Simulation summary

N2 Zr3 (#166); r2SCAN; K_0 196 GPa
Bi1 O4 Si2 (#5); r2SCAN; density ρ 4.59 g cm⁻³; E_compound − E_competing phases 42 meV atom⁻¹; crystal binding energy relative to isolated atoms 5.83 eV atom⁻¹; D(E_F) 0.02 per eV per atom
Ag2 Au1 Ca4 (#166); r2SCAN (remark: metallic, and in good metals electrons carry most of the heat); B/G 3.20; v_l 3.11 km/s; transverse sound velocity 1.46 km/s; mean acoustic wave velocity 1.65 km/s; Debye temperature θ_D 162 K; κ_min 0.37 W/(m·K)
Mo-terminated Mo3Si (110) with a CoAl (110) overlayer; r²SCAN+rVV10; ideal work of separation (W_sep) 4.73 J m-2; W_adh (upper limit 2 × metal surface energy) 4.73 J m-2; equilibrium contact angle 40 °; interlayer distance at the interface 1.83 Å
Hf1 Na2 O7 Si2 (#2), phosphorus incorporated on the silicon sublattice (P_{Si}), site multiplicity 2, Wyckoff letter i, coordinates 0.19, 0.56, 0.66; HSE06; (+1/-1) level relative to the valence band maximum 5.02 eV; (+1/-1) level's depth below the conduction band minimum 1.45 eV
CaNiF6 (R-3), +1.2% biaxial strain in the (11-20) plane; r2SCAN; strong-absorption onset (α = 10 μm⁻¹) 2.891 eV; reflectance at 589 nm 12.12 %; refractive index at 589 nm 2.068; extinction coefficient at 589 nm 0.002; refractive index at 193 nm 0.041; extinction coefficient at 193 nm 0.388
N3 Ta1 W2 (#155), fixed TaV2N3 cell; PET-MAD-S 1.6 (machine-learned potential); shear modulus (VRH average) 237.4 GPa; E_VRH 620.8 GPa; elastic stiffness coefficient c11 764.4 GPa; elastic stiffness coefficient c12 355.3 GPa; elastic stiffness coefficient c13 382.8 GPa; elastic stiffness coefficient c33 1158 GPa
tetragonal ZrOS (P4/nmm); the Bethe-Salpeter equation for an X-ray absorption spectrum (on r²SCAN's bands); X-ray absorption cross section at the first maximum of the oxygen K edge from the Bethe–Salpeter equation 2.37 Mb
K1 La1 S1 Te1 (#160); DD-PBE0; computed E_gap 2.65 eV
Al4 Ge2 Pt1 Sc1 (#166); r2SCAN; plasma energy 3.90 eV; Fermi velocity v_F (rms) 7.20 ×10⁵ m/s; bulk resistivity × electron mean free path 25.3 ×10⁻¹⁶ Ω m²; smallest principal plasma frequency 2.70 eV; maximum Drude plasma frequency 4.38 eV; ρ × λ (best axis) 19.3 ×10⁻¹⁶ Ω m²
CmBr2Cl (Pm); r²SCAN+rVV10; mean Bader volume per curium atom 18.9 Å^3; average Bader volume per Br atom 31.4 Å^3; average Bader volume per Cl atom 25.9 Å^3
Li2 Nb1 O3 (#12); r2SCAN; root-mean-square displacement of Li along one axis at 298 K 0.142 Å; root-mean-square displacement of Nb along one axis at 298 K 0.061 Å; root-mean-square displacement of O along one axis at 298 K 0.078 Å
K2HfTeO6 (Fm-3m), -2.4% uniaxial strain along [001]; r2SCAN; lowest q = 0 optical phonon frequency ν_opt (minus sign if imaginary) 124.6 cm-1; direction-averaged optical dielectric constant 3.826; static refractive index n(0) averaged over directions 1.956; birefringence (n_e − n_o) -0.009
AlGaAs2 (100) [P-4m2] [zincblende (110)]/ZnSe (110) [F-43m] interface; r²SCAN+rVV10; separation work 1.55 J m-2; distance between the closest film and substrate atoms 2.40 Å; interfacial dipole 0.13 eV
amorphous Pb29Zn17La10Te44 oxide; r²SCAN+rVV10 (remark: a learned potential made the glass); average Born effective charge of La 4.36 e; average Born effective charge of O -2.20 e; average Born effective charge of Pb 3.02 e; average Born effective charge of Te 3.53 e; average Born effective charge of Zn 2.26 e
Mg3 Mn2 N4 (#63); r2SCAN; V/N 10.5 Å3/atom